Computed values

LiBOF2 (Cc, #9) by DFT-PBE -> total spin moment 0.00 μB per formula unit
TbMn6Sn4Ge2 (P6/mmm, #191) by DFT-r2SCAN (remark: 4f moments left out) -> magnetic moment 0.00 μB/formula unit
PdAuPb (Cmcm, #63) by DFT-r2SCAN -> net moment per formula unit 0.00 μB
NpTe (Pm-3m) by PBEsol+SOC -> magnetic moment 4.38 μB/formula unit
Na2CaCdSb2 (Pmc21) by r2SCAN+rVV10 -> magnetic moment per formula unit 0.00 μB
Y2Ge2O7 (P43212) by DFT-r2SCAN -> total spin moment 0.00 μB per formula unit
wolframite-type MnReO4 by PBE+U -> magnetic moment 0.00 μB per formula unit
RbBa2Br5 (P21/c, #14) by HSEsol -> total spin moment per formula unit 0.00 μB